Calculated properties

Calculations on a magnesium-site vacancy in benitoite-type KMgP3O9 with hybrid DFT (HSE06) (remark: further charges may be stable) yield a trap level Et − Ev (-2/-1) of 1.61 eV and a trap depth Ec − Et (-2/-1) of 5.40 eV.
Calculations on FeCo2Al3 (P4/mmm) with DFT (r2SCAN) yield a NN Co–Al separation of 2.45 Å and a NN Fe–Al separation of 2.55 Å.
Calculations on InGaAl2P4 (Cm) with DFT (PBEsol) yield a static relative permittivity of 11.9.
With DFT (LDA), we obtain for ZnSiN2 (P3m1) (at 12 GPa) a theoretical band gap Eg of 1.17 eV.
With r2SCAN+rVV10, we obtain for C6H5CuOS (P212121) an average Bader volume per Cu atom of 16.3 Å³, an average Bader volume per H atom of 5.3 Å³, an average Bader volume per C atom of 10.2 Å³, an average Bader volume per O atom of 15.9 Å³ and an average Bader volume per S atom of 21.4 Å³.
Calculations on a hydrogen-site vacancy in haidingerite (CaHAsO4·H2O) (site 8d at 0.19 0.24 0.31) with hybrid DFT (HSE06) yield a trap level Et − Ev (0/+1) of 1.81 eV, a trap depth Ec − Et (0/+1) of 4.47 eV, a trap level Et − Ev (-1/0) of 2.01 eV and a trap depth Ec − Et (-1/0) of 4.26 eV.
With DFT (r2SCAN), we obtain for BaGaAsO (P63mc) (remark: signs depend on the cell's orientation) an ionic part of the EO coefficient r33 of 1.26 pm/V, an ionic part of the EO coefficient r51 of 0.73 pm/V and an ionic part of the EO coefficient r13 of -0.18 pm/V.
Calculations on Ca4Cu2Ag5 (P2/m) with DFT (r2SCAN) yield a CIE 1976 lightness of 86, a CIELAB red-green coordinate a* of -1, a b* of 5 and a CIELAB chroma of 6.
With DFT (r2SCAN), we obtain for Ca2Zn2Al3 (C2/m) a modulus of rigidity of 38.4 GPa, an elastic modulus of 93.7 GPa, a Poisson's ratio (μ) of 0.22, a crystallographic density Dx of 3.36 g/cc, a bulk modulus under hydrostatic loading of 55.4 GPa and an A^U of 0.16.
Calculations on MgZnGe (P4/nmm) with DFT (r2SCAN) yield a maximum ρλ over the transport axes of 32.8 ×10⁻¹⁶ Ω m².
With r2SCAN+rVV10, we obtain for KCd5Cl11 (C2/m) a Bader partial charge averaged over K sites of 0.89 e, a Bader partial charge averaged over Cd sites of 1.21 e and a Bader partial charge averaged over Cl sites of -0.63 e.
With DFT (r2SCAN), we obtain for Sr3CaMg3 (Cmmm) a NN Ca–Mg separation of 3.37 Å and a NN Sr–Mg separation of 3.52 Å.
With hybrid DFT (HSE06), we obtain for Rb2CrSnF6 (C2/m) a theoretical band gap Eg of 3.26 eV.
With DFT (r2SCAN), we obtain for La2Cu2Ge (C2/m) a modulus of rigidity of 24.1 GPa, an elastic modulus of 63.5 GPa, a Poisson's ratio (μ) of 0.32, a crystallographic density Dx of 6.72 g/cc, a bulk modulus under hydrostatic loading of 55.4 GPa and an A^U of 0.48.
With Boltzmann equation in r2SCAN, with Tm's mass set to 45, we obtain for CaTm2O4 (Fd-3m) (temperature: 600, mass of: Tm, mass: 45.0) an off-diagonal share of the phonon thermal conductivity at 600 K from r2SCAN Boltzmann transport with one atomic species assigned a different mass of 7.74 %, a four-phonon contribution to the total scattering rate of heat-carrying phonons at 600 K with one element's mass modified (BTE, r2SCAN) of 6.6 %, a Λ50 at 600 K (phonon BTE, r2SCAN, mass of one element changed) of 41.5 nm, a lattice thermal conductivity along the a axis at 600 K from the Boltzmann transport equation in r2SCAN with the atomic mass of one element changed of 9.11 W/m-K, a b-axis lattice thermal conductivity at 600 K (BTE, r2SCAN) with the atomic mass of one element changed of 9.11 W/m-K and a κL along c at 600 K (r2SCAN BTE, mass of one atomic species changed) of 9.11 W/m-K.
Calculations on Rb2Ni(H2P2O7)2·2H2O (P-1) (at 300 K) with r2SCAN+U yield a frequency below which phonons contribute 50% of κL in 100 nm grains of 39 1/cm and a frequency below which phonons contribute 90% of κL in 100 nm grains of 256 1/cm.